Calculated properties

* CoIn₂, slab cut parallel to the (101) plane, ca. 8 Å thick, outermost cobalt exchanged for iridium: LDA net magnetic moment μ 0.05 Bohr magnetons per atom
* BaLaCrTiO6 (Pmma): r2SCAN+U electron effective mass along [010] 0.64 mₑ, effective mass of electrons along the crystallographic a axis 7.5 mₑ
* Mo₄Co₃Ir (Pmm2): RPA@r2SCAN ΔH_mix relative to MoIr (Pmma) and MoCo (Pmma) 11.55 meV atom⁻¹
* Nb(110) on an InGaAs₂(112) [zincblende (110)] substrate: r2SCAN+rVV10 minimum distance across the interface d_min 2.58 Å, interface dipole 0.255 eV
* UHSeI (R3m): r2SCAN+rVV10 effective density of states in the valence band at room temperature 6.5e+20 cm^-3, VB1–VB2 splitting in the spin channel of the VBM 0.00 eV, energy spacing ΔE between the α- and β-spin valence-band tops 1.04 eV
* La₃SnN (Cmcm): r2SCAN crystal elongation from the Wulff construction 1.06, degree of flatness of the equilibrium particle shape 1.16, relative area of the most exposed facet family in the Wulff construction 20 %, average surface energy γ_avg of the Wulff particle 0.74 J/m2, formation energy E_f of 5 nm NPs -0.874 eV/atom, Wulff shape sphericity Ψ 0.95
* ordered AgTe₀.₅S₁.₅ (Cc), Ag monovacancy, 4a site at x = 0.0, y = 0.28, z = 0.46, growth conditions giving the lowest defect formation energy: r2SCAN with HSE06 band edges (remark: further charges may be stable) formation energy with the Fermi level at midgap 0.20 eV
* Ba₂LaAl₂Sb₄ (C2/m): r2SCAN+rVV10 average Ba Bader charge 1.30 e, average La Bader charge 1.53 e, average Al Bader charge 1.40 e, average Sb Bader charge -1.73 e